- Sr₃W₂O₉ [C2/c]: r2SCAN total magnetic moment 0.00 μB/formula unit
- wolframite-type MnMoO4 [P2/c]: r2SCAN+U total magnetic moment 0.00 μB/formula unit
- MnPdSi [P6̄2m]: r2SCAN total magnetic moment 0.00 μB/formula unit
- CaAgI₃ [C2/m]: r2SCAN total magnetic moment 0.00 μB/formula unit